DFT results

rhombohedral Rh$_{3}$CuCa$_{2}$ (space group #166) was studied in PBEsol+DMFT, where its electronic specific-heat coefficient γ equals 16.356 mJ/(mol K²). Within r2SCAN meta-GGA, melt-quenched amorphous cobalt-boron-phosphorus (66 at.% Co, 10 at.% B and 24 at.% P) (remark: a learned potential made the glass) is found to have a vibrational entropy at 300 K of 2.95 k_B per atom and a zero-point energy of 49.0 meV per atom. hexagonal Al$_{3}$FeY$_{3}$Si$_{2}$ (space group #189) was studied in r2SCAN meta-GGA, where its hull distance equals 6 meV per atom, its cohesion energy equals 4.78 eV/atom, its N(E$_{F}$) equals 0.17 per eV per atom, its band-structure Sommerfeld coefficient γ$_{band}$ equals 3.69 mJ/(mol K²) and its volumetric mass density equals 4.44 g/cm³. Within PBEsol+DMFT, orthorhombic Ti$_{3}$Zr$_{3}$Sc$_{2}$P$_{4}$ (space group #25) is found to have an electronic specific-heat coefficient γ of 24.65 mJ/(mol K²). Within PBEsol+DMFT, Co3Pd (space group P-6m2) is found to have an electronic specific-heat coefficient γ of 84.52 mJ/(mol K²). Within a learned potential, quasi-harmonic to first order, at constant pressure, without any electrons' part, on a structure that the potential relaxed and DFT didn't, rock salt YSe is found to have a C$_{p}$ at 300 K (MLIP) of 48.6 J/(mol K). melt-quenched amorphous tantalum-zirconium (53 at.% Ta and 47 at.% Zr) was studied in r2SCAN meta-GGA (remark: a learned potential made the glass; some cells are partly ordered), where its N(E$_{F}$) equals 1 per eV per atom and its γ$_{bare}$ equals 2.9 ×10⁻⁴ k_B/K per atom. Within r2SCAN meta-GGA, tetragonal AgCu$_{6}$ (space group #139) is found to have a hull distance of 54 meV per atom, a cohesion energy of 3.69 eV/atom, a N(E$_{F}$) of 0.28 per eV per atom, a band-structure Sommerfeld coefficient γ$_{band}$ of 4.62 mJ/(mol K²) and a volumetric mass density of 9.42 g/cm³. Within r2SCAN meta-GGA, melt-quenched amorphous tungsten-hafnium-nickel (51 at.% W, 39 at.% Hf and 10 at.% Ni) (remark: a learned potential made the glass; some cells are partly ordered) is found to have a N(E$_{F}$) of 0.79 per eV per atom and a γ$_{bare}$ of 2.3 ×10⁻⁴ k_B/K per atom. triclinic PdTe$_{2}$Se (space group #2) was studied in r2SCAN+rVV10, where its hull distance equals 104 meV per atom, its cohesion energy equals 3.20 eV/atom, its N(E$_{F}$) equals 0.31 per eV per atom, its band-structure Sommerfeld coefficient γ$_{band}$ equals 2.92 mJ/(mol K²), its volumetric mass density equals 6.63 g/cm³ and its formation energy with SOC equals -0.157 eV/atom. Within r2SCAN meta-GGA, orthorhombic Ti$_{3}$GeO$_{8}$ (space group #21) is found to have an equilibrium volume at 300 K of 11.28 Å³/atom, a ρ(300 K) of 4.22 g/cm³, a static bulk modulus B$_{0}$ of 196 GPa, a volumetric elastic modulus at 0 K of 192 GPa, a volumetric elastic modulus at 300 K of 191 GPa and a heat capacity at constant pressure (T = 300 K) of 220 J/(mol K). Within PBEsol+DMFT, Sc2CrCo9 (space group P4/mmm) is found to have an electronic specific-heat coefficient γ of 81.01 mJ/(mol K²). Within PBEsol+DMFT, tetragonal ZnRuHf$_{2}$ (space group #123) is found to have an electronic specific-heat coefficient γ of 3.224 mJ/(mol K²). tetragonal Au$_{4}$Sc$_{4}$La$_{5}$ (space group #87) was studied in r2SCAN meta-GGA, where its hull distance equals 94 meV per atom, its cohesion energy equals 4.34 eV/atom, its N(E$_{F}$) equals 0.86 per eV per atom, its band-structure Sommerfeld coefficient γ$_{band}$ equals 26.4 mJ/(mol K²), its volumetric mass density equals 7.80 g/cm³ and its formation energy with SOC equals -0.567 eV/atom. Within r2SCAN+rVV10, Cs3Nb2Cl9 (space group P63/mmc) is found to have an isochoric heat capacity C$_{V}$ at T = 50 K of 140 J/(mol K), an isochoric heat capacity C$_{V}$ at T = 100 K of 237 J/(mol K), an isochoric heat capacity C$_{V}$ at T = 200 K of 309 J/(mol K), an isochoric heat capacity C$_{V}$ at T = 298 K of 329 J/(mol K), an isochoric heat capacity C$_{V}$ at T = 600 K of 344 J/(mol K) and an isochoric heat capacity C$_{V}$ at T = 1000 K of 347 J/(mol K). glassy Si-P-Zr-O (cation ratio Si:P:Zr = 67:20:13) was studied in r2SCAN+rVV10 (remark: a learned potential made the glass), where its vibrational entropy at 300 K equals 1.80 k_B per atom and its zero-point energy equals 101 meV per atom. Within r2SCAN meta-GGA, orthorhombic Zr$_{3}$Mg$_{3}$Sc$_{2}$ (space group #38) is found to have a hull distance of 113 meV per atom, a cohesion energy of 3.72 eV/atom, a N(E$_{F}$) of 0.70 per eV per atom, a band-structure Sommerfeld coefficient γ$_{band}$ of 13.20 mJ/(mol K²) and a volumetric mass density of 3.91 g/cm³. orthorhombic AlBaNaS$_{3}$ (space group #62) was studied in r2SCAN meta-GGA, where its phonon contribution to the entropy (T = 50 K) equals 23.4 J/(mol K), its phonon contribution to the entropy (T = 100 K) equals 67.8 J/(mol K), its phonon contribution to the entropy (T = 200 K) equals 141.0 J/(mol K), its phonon contribution to the entropy (T = 298 K) equals 192.6 J/(mol K), its phonon contribution to the entropy (T = 600 K) equals 291.0 J/(mol K) and its phonon contribution to the entropy (T = 1000 K) equals 366.6 J/(mol K). cubic AgCo$_{7}$ (space group #225) was studied in PBEsol+DMFT, where its electronic specific-heat coefficient γ equals 242.00 mJ/(mol K²). Within PBEsol+DMFT, a (010) slab of orthorhombic NiErC$_{2}$ (space group #38) (4.5 Å film) is found to have an electronic specific-heat coefficient γ of 6.588 mJ/(mol K²). Within r2SCAN meta-GGA, hexagonal Al$_{3}$ZnCa$_{3}$Si$_{2}$ (space group #189) is found to have a hull distance of 16 meV per atom, a cohesion energy of 3.52 eV/atom, a N(E$_{F}$) of 0.32 per eV per atom, a band-structure Sommerfeld coefficient γ$_{band}$ of 6.84 mJ/(mol K²) and a volumetric mass density of 2.92 g/cm³. Within r2SCAN meta-GGA, orthorhombic InTh (space group #57) is found to have a hull distance of 0.0 meV per atom, a cohesion energy of 4.59 eV/atom, a N(E$_{F}$) of 0.82 per eV per atom, a band-structure Sommerfeld coefficient γ$_{band}$ of 3.86 mJ/(mol K²), a volumetric mass density of 9.76 g/cm³ and a formation energy with SOC of -0.429 eV/atom. amorphous Al29Ta27Hf25Si19 oxide was studied in r2SCAN+rVV10 (remark: a learned potential made the glass), where its vibrational entropy at 300 K equals 2.10 k_B per atom and its zero-point energy equals 81.7 meV per atom. tetragonal InCu$_{2}$BSe$_{4}$ (space group #82) was studied in r2SCAN meta-GGA, where its direction-averaged CLTE at 300 K equals 9.861 10⁻⁶/K, its Grüneisen coefficient at a temperature of 300 K equals 1.215, its Cp (300 K) equals 183.44 J/(mol K) and its absolute entropy at 298.15 K equals 271.20 J/(mol K). wurtzite AlN (space group P63mc) was studied in DFT (PBEsol), where its direction-averaged CLTE at 300 K equals 2.929 10⁻⁶/K, its Grüneisen coefficient at a temperature of 300 K equals 0.732, its Cp (300 K) equals 30.60 J/(mol K) and its absolute entropy at 298.15 K equals 20.82 J/(mol K). Experimentally, it has a linear thermal expansion coefficient of 4.6 10⁻⁶/K (ceramic, 98% AlN), a heat capacity of 30.2 J/(mol K) (ceramic, 300 K) and a standard entropy of 5 cal/(mol K) (298 K). tetragonal Bi$_{4}$InCa$_{2}$ (space group #139) was studied in r2SCAN+rVV10, where its hull distance equals 83 meV per atom, its cohesion energy equals 2.97 eV/atom, its N(E$_{F}$) equals 0.39 per eV per atom, its band-structure Sommerfeld coefficient γ$_{band}$ equals 6.51 mJ/(mol K²), its volumetric mass density equals 7.74 g/cm³ and its formation energy with SOC equals -0.509 eV/atom. Within PBEsol+DMFT, hexagonal CoTe (space group #194) is found to have an electronic specific-heat coefficient γ of 5.948 mJ/(mol K²). Within r2SCAN meta-GGA, orthorhombic Pd$_{3}$SrSb (space group #74) is found to have a hull distance of 54 meV per atom, a cohesion energy of 3.99 eV/atom, a N(E$_{F}$) of 0.37 per eV per atom, a band-structure Sommerfeld coefficient γ$_{band}$ of 4.40 mJ/(mol K²), a volumetric mass density of 7.73 g/cm³ and a formation energy with SOC of -0.660 eV/atom. Within PBEsol+DMFT, tetragonal Co$_{3}$Ir$_{2}$ (space group #139) is found to have an electronic specific-heat coefficient γ of 46.365 mJ/(mol K²). Within PBEsol+DMFT, tetragonal NiPd$_{2}$RuGe$_{2}$ (space group #115) is found to have an electronic specific-heat coefficient γ of 14.352 mJ/(mol K²). Ti4AuAlN2 (space group P-6m2) was studied in r2SCAN meta-GGA, where its hull distance equals 23 meV per atom, its cohesion energy equals 5.67 eV/atom, its N(E$_{F}$) equals 0.49 per eV per atom, its band-structure Sommerfeld coefficient γ$_{band}$ equals 9.36 mJ/(mol K²), its volumetric mass density equals 6.98 g/cm³ and its formation energy with SOC equals -1.265 eV/atom. orthorhombic Ni$_{2}$SeS (space group #35) was studied in r2SCAN meta-GGA, where its isochoric heat capacity C$_{V}$ at T = 50 K equals 26.4 J/(mol K), its isochoric heat capacity C$_{V}$ at T = 100 K equals 56.0 J/(mol K), its isochoric heat capacity C$_{V}$ at T = 200 K equals 83.2 J/(mol K), its isochoric heat capacity C$_{V}$ at T = 298 K equals 91.6 J/(mol K), its isochoric heat capacity C$_{V}$ at T = 600 K equals 97.6 J/(mol K) and its isochoric heat capacity C$_{V}$ at T = 1000 K equals 98.8 J/(mol K).